[PBEsol+DMFT] cubic Cr-Rh compound CrRh3 in Pm-3m, +2% biaxial strain parallel to (001): γel = 33.496 mJ/(mol K²)
[PBEsol+DMFT] trigonal tantalum zirconium molybdenum phosphide (Ta2ZrMoP4) in P3m1: γel = 5.560 mJ/(mol K²)
[PBEsol+DMFT] tetragonal Ti-Ta-Mn compound Ti2TaMn3 in P4/mmm, (110)-oriented surface, 4.2 Å thick film: γel = 25.818 mJ/(mol K²)
[PBEsol+DMFT] hexagonal La-Ni-Sn compound La3NiSn in P6_3/mmc: γel = 12.605 mJ/(mol K²)
[PBEsol+DMFT] trigonal Nb3TiS4Se4 in P3m1, external pressure of 3 GPa: γel = 25.06 mJ/(mol K²)
[PBEsol+DMFT] Zr2CrAu in Fm-3m: γel = 17.028 mJ/(mol K²)
[PBEsol+DMFT] tetragonal NbSiP in P4/nmm: γel = 2.058 mJ/(mol K²)
[PBEsol+DMFT] Sr2Ni2GeSi in P4mm: γel = 10.356 mJ/(mol K²)
[PBEsol+DMFT] rhombohedral V2O3, -3% biaxial strain parallel to (10-10): γel = 31.690 mJ/(mol K²)
[PBEsol+DMFT] tetragonal barium lead niobium oxide (BaPbNb2O6) in P4/mmm: γel = 9.63 mJ/(mol K²)
[PBEsol+DMFT] tetragonal Ni-Au compound Ni4Au5 in I4/mmm, keeping the Pd4Au5 lattice: γel = 69.480 mJ/(mol K²)
[PBEsol+DMFT] monoclinic zirconium palladium nickel phosphide (Zr3Pd2Ni2P4) in Pm: γel = 5.97 mJ/(mol K²)
[PBEsol+DMFT] paramontroseite VO2 in Pnma: γel = 27.462 mJ/(mol K²)
[PBEsol+DMFT] BaNi2Cd in R-3m: γel = 8.028 mJ/(mol K²)
[PBEsol+DMFT] orthorhombic Co-Ni-Ag-Ir compound CoNiAgIr in Pmm2: γel = 61.76 mJ/(mol K²)
[PBEsol+DMFT] tetragonal Nb-W-Mo compound NbW2Mo4 in I4mm: γel = 6.944 mJ/(mol K²)
[PBEsol+DMFT] γ-MoC, ε_biax = +3% in the (10-10) plane, all other strains zero: γel = 1.108 mJ/(mol K²) [observed: unstrained MoC (phase not stated): Sommerfeld coefficient = 4.4 mJ/(mol K²) (nearly stoichiometric, composition closest to 1:1)]
[PBEsol+DMFT] CrCo3S4 in P-43m, -1% biaxial strain in the (001) plane: γel = 21.768 mJ/(mol K²)
[PBEsol+DMFT] hexagonal calcium nickel aluminum silicide (Ca3NiAl3Si2) in P-62m, (10-10)-oriented surface, 11.8 Å thick film: γel = 12.627 mJ/(mol K²)
[PBEsol+DMFT] Cr4Fe in C2/m, (100) surface, 11.5 Å film: γel = 43.555 mJ/(mol K²)
[PBEsol+DMFT] cubic Ti-Mo-Cu compound Ti2MoCu in Fm-3m, (110)-oriented surface, 4.3 Å thick film: γel = 18.312 mJ/(mol K²)
[PBEsol+DMFT] trigonal hafnium molybdenum carbide (HfMo2C3) in P-3m1: γel = 8.406 mJ/(mol K²)
[PBEsol+DMFT] Y3Ru2In in P4/mmm, +2% biaxial strain in the (110) plane, other dimensions held: γel = 8.544 mJ/(mol K²)
[PBEsol+DMFT] orthorhombic Ni-Ag compound NiAg5 in Cmmm, -0.75% biaxial strain parallel to (001): γel = 10.266 mJ/(mol K²)